{"formula": "La2GaSiBr2", "sg": "P3m1", "xc": "r2SCAN+rVV10", "ΔE_hull [meV atom⁻¹]": 5, "cohesive energy (E_coh) [eV atom⁻¹]": 4.71, "D(E_F) [per eV per atom]": 0.22, "unrenormalised electronic heat capacity coefficient [mJ/(mol K²)]": 3.12, "density ρ [g/cc]": 5.28}
{"formula": "dhcp Co", "sg": "P63/mmc", "experiment": "Co (hcp, P63/mmc): cohesive energy = 4.39 eV per atom; Co (hexagonal, P63/mmc): Sommerfeld coefficient = 5.02 mJ/(mol K²) (low temperature); Co (α): density = 8.9 g/cm³ (293 K)", "xc": "DFT-r2SCAN", "ΔE_hull [meV atom⁻¹]": 23, "cohesive energy (E_coh) [eV atom⁻¹]": 4.71, "D(E_F) [per eV per atom]": 0.63, "unrenormalised electronic heat capacity coefficient [mJ/(mol K²)]": 1.49, "density ρ [g/cc]": 9.16}